With r2SCAN, we obtain for GaScSiO5 in Pnnm a net moment per formula unit of 0.00 μB.
Calculations on Ga2InCo2Mn in I4/mmm with PBEsol (remark: another spin order may be lower) yield a magnetic moment of 2.64 μB/formula unit.
Calculations on barium iron niobate (Ba2FeNbO6) in P4/mmm with HSEsol (remark: not the ground state) yield a magnetic moment of 4.92 μB per formula unit.
With r2SCAN+U, we obtain for MnTlCsCl4 in P4/nmm a total magnetic moment per formula unit of 0.00 μB.
With r2SCAN, we obtain for NiCa4 in Ibam a total spin moment of 0.1 μB per formula unit.
Calculations on PdNiGe in Pnma with r2SCAN yield a magnetic moment per formula unit of 0.00 μB.
With PBEsol+SOC, we obtain for Au2NiIr2 in R-3m a total magnetic moment of 0.15 μB per formula unit.
Calculations on VTiO4 in P2_1/m with PBEsol yield a magnetic moment of 1.00 μB/formula unit.
Calculations on CdCu2O4 in I4_1/a with r2SCAN+U+rVV10 yield a magnetic moment of 0.00 μB per formula unit.
Calculations on HgLi2OF2 in Cmc2_1 with r2SCAN yield a magnetic moment per formula unit of 0.00 μB.
Calculations on Rh2CoSe4 in Fd-3m with r2SCAN yield a net magnetic moment of 0.00 μB per formula unit.
Calculations on NdNbO4 in I41/a with PBE0 (remark: another spin order may be lower) yield a net magnetic moment of 3.0 μB per formula unit.
Calculations on Rb3(N3)Cl2 in C2/m with r2SCAN yield a net moment per formula unit of 0.00 μB.
Calculations on 6H-Ta2SrBa3O9 with r2SCAN yield a magnetic moment per formula unit of 0.00 μB.
Calculations on Heusler Pd2TiSn in Fm-3m with optB88-vdW yield a net magnetic moment of 0.00 μB/formula unit.
Calculations on CoFe2LaC in P4/mmm with HLE17 (remark: another spin order may be lower) yield a net moment of 5.98 μB/formula unit.
With r2SCAN+rVV10, we obtain for Ga2CoSe4 in P-3m1 (remark: the magnetic order is undecided) a total magnetic moment of 1.00 μB/formula unit.
With r2SCAN, we obtain for Ga2Ru2MnGe2 in I4_1 a total spin moment of 0.00 μB per formula unit.
Calculations on LaPd5Hg4 in Cmmm with r2SCAN yield a net moment per formula unit of 0.00 μB.
Calculations on botallackite (copper oxychloride) with r2SCAN+rVV10 yield a total magnetic moment of 0.00 μB/formula unit.
With HSE03, we obtain for CdCl2-type manganese(II) chloride (remark: not the ground state) a magnetic moment of 5.00 μB/formula unit.
Calculations on GaTlNaKF6 in P4_2/mmc with r2SCAN yield a net magnetic moment of 0.00 μB per formula unit.
Calculations on Ti3NbC2N2 in R-3m with PBEsol yield a magnetic moment per formula unit of 0.00 μB.
Calculations on cobalt manganite (CoMn2O4) in Fd-3m with RPBE (remark: not the ground state) yield a net magnetic moment of 7.0 μB per formula unit.
Calculations on ZrLu2S4 in Cmmm with r2SCAN yield a magnetic moment of 0.00 μB per formula unit.
With r2SCAN, we obtain for FeMnO4 in P312 a total spin moment of 1.00 μB/formula unit.
Calculations on calcite-type chromium borate with r2SCAN+U yield a magnetic moment of 3.0 μB/formula unit.
With r2SCAN+U, we obtain for Ni16Sn15AsO48 in R3 (remark: the magnetic order is undecided) a net magnetic moment of 0.00 μB/formula unit.
With HSEsol, we obtain for NaCuHfS3 in Cmcm a total spin moment of 0.00 μB per formula unit.
With r2SCAN, we obtain for IrSnSr2O6 in P2_1/c a net moment of 0.00 μB/formula unit.
Calculations on Ni3Fe2GeO8 in P63mc with PBE+U (remark: another spin order may be lower) yield a magnetic moment of 4.00 μB per formula unit.
With r2SCAN, we obtain for Co4Fe3 in I4/mmm a total magnetic moment of 15.71 μB/formula unit.